BaNd₂ZnS₅ (space group I4/mcm); DFT (r2SCAN); m_e* (∥ ab) 0.38 m0; electron effective mass along the c axis 1.2 m0
Ni27Bi15S16 (space group Pm); DFT (r2SCAN); maximum magnetic moment on an individual atom 1.08 μ_B; saturation magnetization 0.00 T; abs(P(E_F)) 0.00 %; min(E_non-FM) − E_FM -6 meV per magnetic atom
Mn2Pd8Pt (space group C2/m); DFT (r2SCAN); calculated E_gap with SO coupling 0.00 eV
CsLiIn₂Br₈ (space group R32); r2SCAN+rVV10; mean atomic volume 33.7 Å3/atom
Pt6Ge3Si (space group C2/m), neutral Pt vacancy (next to 3 Ge, 4 Pt and 2 Si), 30-atom cell, from the pure elements; SevenNet-l3i5 (machine-learned potential); formation energy E_f 0.74 eV
Ru₂ZrSi (space group Fm3̄m), for T = 600 K; DFT (r2SCAN); cutoff frequency for 50% of the phonon heat transport 141 cm⁻¹; cutoff frequency for 90% of the phonon heat transport 225 cm⁻¹
Co4Al3Si (space group P4/mmm); DFT (r2SCAN); color coordinate L* 72; a* value -2; colour coordinate b* 4
CuMn₂Cl₆ (space group C2/m); r2SCAN+U+rVV10; E_hull 44 meV per atom; ρ_calc 3.21 g/cm3